Formula	Space group	Theory	Remark	Result
LiEu4B3N6	Im-3m, #229	r2SCAN	-	net magnetization 2.00 μ_B/atom
ordered CdS0.4Te0.6	Imm2, #44	PBEsol	-	formation enthalpy -0.46 eV per atom
CoAsTe	P21/c, #14	r2SCAN	-	B/G 1.35; speed of longitudinal sound waves 5.34 km s⁻¹; transverse elastic wave velocity vt 3.26 km s⁻¹; average sound velocity 3.60 km s⁻¹; Debye temperature TD 406 K; minimum phonon thermal conductivity 0.95 W/(m K)
HgGeSe	C2/m	r²SCAN + spin-orbit coupling	The undoped crystal's own electrons and holes change the coefficient by 10 μV/K or more up to 10²⁰ per cm³ at 300 K, up to 10²⁰ at 600 K and up to 10²⁰ at 900 K, and the second set's often at heavier doping and lower temperature too. Those values, of which some even have their sign reversed, hang on the overlap, and on giving electrons and holes the same relaxation time. r2SCAN can close a real gap. HSE06 gives these bands no gap	largest principal value of the undoped σ/τ tensor at 300 K 120 ×10¹⁸ per Ω m s; largest principal value of the undoped σ/τ tensor at 600 K 120 ×10¹⁸ per Ω m s; largest principal value of the undoped σ/τ tensor at 900 K 130 ×10¹⁸ per Ω m s; undoped σ/τ along the second-best conducting axis at 300 K 43 ×10¹⁸ per Ω m s; undoped σ/τ along the second-best conducting axis at 600 K 45 ×10¹⁸ per Ω m s; undoped σ/τ along the second-best conducting axis at 900 K 48 ×10¹⁸ per Ω m s
UMo5O16	P2	r²SCAN+U	-	O 2p orbital occupancy per atom 4.7; normalized first moment of the occupied O 2p projected density of states about the VBM -3.80 eV
Al0.63Zr0.27Hf0.1O1.685 glass	-	r²SCAN+rVV10	a learned potential made the glass	density ρ 4.75 g/cc
NdNi2P2	I4/mmm	r2SCAN	-	CIELAB lightness L* 74; a* coordinate in CIELAB color space -1; b* 6; CIELAB chroma C* 7
Cr(BF4)2	C2/c, #15	r²SCAN+U	-	hull distance 11 meV/atom; density ρ 2.81 g/cc